Simulation summary

With r2SCAN+rVV10, we obtain for ordered InBr0.5Cl0.5 (space group Pmc21, no. 26) a density ρ of 4.79 g/cc, a decomposition energy ΔE_d (compound minus competing phases) of 16 meV atom⁻¹ and an energy of cohesion of 2.88 eV/atom.

Calculations on C34H24Se2 (space group C2/c) with r2SCAN+D3(BJ) yield a formation enthalpy of 0.01 eV/atom.

With PBEsol+DMFT, we obtain for Fe4IrAl5 (space group P4/mmm, no. 123) a maximum long-time d-shell magnetic moment in the paramagnetic phase of 0.610 μ_B, a maximum short-time (τ = 0) d-shell moment of 1.732 μ_B and an effective mass enhancement of 1.662.

Calculations on EuAg2Si2 (space group I4/mmm, no. 139) with DFT-r2SCAN yield a magnetization M of 0.00 Bohr magnetons per atom.

With DFT-r2SCAN, we obtain for Hf2Rh5Al (space group Pbam, no. 55) an interband imaginary permittivity ε″ at 3 eV of 20 and an interband imaginary permittivity ε″ at 5 eV of 12.

With DFT-r2SCAN, we obtain for a Na2CdCl4(010) slab (space group Pbam, no. 55) (Cl termination above Na, from the bulk band edges) a surface ionization energy of 7.13 eV.

Calculations on a Fe3Al13(40-41) slab (space group R3c, no. 161) (no spin) with DFT-r2SCAN yield a surface energy of 1.51 J/m².

Calculations on C24H36F3NO2 (space group P1, no. 1) with r2SCAN+rVV10 yield a computed band gap of 4.26 eV.

Calculations on ordered ScTe0.5Se0.5 (space group P1, no. 1) with DFT-r2SCAN yield an energy difference ΔE with respect to the R3m arrangement having 40% dissimilar-atom pairs of 61.22 meV atom⁻¹.

Calculations on FePS (space group Pmn21, no. 31) with DFT-r2SCAN yield a second-order elastic constant C44 of 162 GPa, a second-order elastic constant C55 of 163 GPa and a second-order elastic constant C66 of 106 GPa.

Calculations on CaAgF3 (space group Cmmm) with DFT-r2SCAN yield a V/N of 16.3 Å^3/atom.

Calculations on MoRh2Pd (space group Pmmn, no. 59) with DFT-r2SCAN yield a minimum Mo–Rh interatomic distance of 2.68 Å and a minimum Rh–Pd interatomic distance of 2.69 Å.

Calculations on an O-on-F substitution (O_F) in iridium trifluoride (space group R-3c, no. 167) with r2SCAN with HSE06 band edges yield a ZPL position for hole capture by a center of charge -1 of 2.37 eV, a reorganization energy for hole capture by the q = -1 defect of 0.15 eV, an E_em (radiative h⁺ capture, initial charge -1) of 2.22 eV and an emission FWHM at 300 K for hole capture in charge state -1 of 0.21 eV.

With r2SCAN+rVV10 with HSE06 band edges, we obtain for a Sr-on-Ag substitution (Sr_Ag) in K5AgO2S (space group P4/mmm, no. 123) a ZPL position for hole capture by a center of charge 0 of 1.91 eV, a reorganization energy for hole capture by the q = 0 defect of 0.47 eV, an avg. phonon energy (h⁺ capture at q = 0) of 36 meV, a lower bound on the Huang–Rhys factor S for hole capture in charge state 0 of 13.0, a classical hole capture barrier (q = 0) of 1.12 eV and an E_em (radiative h⁺ capture, initial charge 0) of 1.44 eV.

Calculations on Ca2Ag2Si (space group C2/c, no. 15) with DFT-r2SCAN yield a lightness (L*) of 81, a colour parameter a* of 0.00, a b* value of 1 and a chroma C* of 1.

With r2SCAN+rVV10 shifted to the HSE06 gap, we obtain for Cs2Pb2BrCl5 (space group Amm2, no. 38) a refractive index at 589 nm for light polarized along a of 2.04, a RI at 589 nm (along b) of 2.06 and a refractive index n in the crystallographic c direction at λ = 589 nm of 1.98.

With r2SCAN+rVV10, we obtain for I4/mcm Ba3SiO5(110) on Pbcn CaNb2O6(100) an ideal work of separation (W_sep) of 1.97 J/m², a shortest interfacial contact distance of 2.29 Å and an interface dipole potential step ΔV of 0.77 eV.

Calculations on Sm2US5 (space group Pnma, no. 62) with DFT-r2SCAN yield a bulk modulus B_0 of 79 GPa.

With r2SCAN + spin-orbit coupling, we obtain for n-type carriers in Cu2B2Se3S (space group C2, no. 5) a (PF/τ)_max (300 K, abs(S) ≥ 100 μV/K) of 4.4 ×10¹⁰ W/(m K² s) and a (PF/τ)_max (600 K, abs(S) ≥ 100 μV/K) of 25 ×10¹⁰ W/(m K² s).

With r2SCAN+rVV10 with HSE06 band edges, we obtain for I4/mmm Sm2O2Te(101) on P63/mmc MoTe2(0001) (remark: 4f levels left out) a hole barrier from Sm2O2Te into MoTe2 of 0.711 eV and an electron barrier from MoTe2 into Sm2O2Te of 1.53 eV.

With DFT-HSE06, we obtain for holes in NdZnSbO (space group P4/nmm) a peak thermoelectric power factor per relaxation time at 300 K of 38 ×10¹⁰ W/(m K² s), a peak thermoelectric power factor per relaxation time at 600 K of 79 ×10¹⁰ W/(m K² s) and a peak thermoelectric power factor per relaxation time at 900 K of 110 ×10¹⁰ W/(m K² s).

With HSE06 + spin-orbit coupling, we obtain for K2AgBi (space group Cmcm, no. 63) a relaxation-time-normalized electrical conductivity of the undoped crystal at 600 K of 0.00017 ×10¹⁸ per Ω m s and a relaxation-time-normalized electrical conductivity of the undoped crystal at 900 K of 0.011 ×10¹⁸ per Ω m s.

Calculations on a Li-on-Sr substitution (Li_Sr) in ordered Sr0.8Ca0.2O (space group I4/m, no. 87) with r2SCAN with HSE06 band edges (remark: further charges may be stable) yield a N_unpaired (q = +1) of 0.00, a N_unpaired (q = 0) of 1 and a N_unpaired (q = -1) of 0.00.

Calculations on N on O's site in Ca2B6O11 (space group P21/c) (site 4e at 0.11 0.64 0.03) with r2SCAN with HSE06 band edges yield a PL band width W(300 K) for electron capture by the 0 state of 0.92 eV.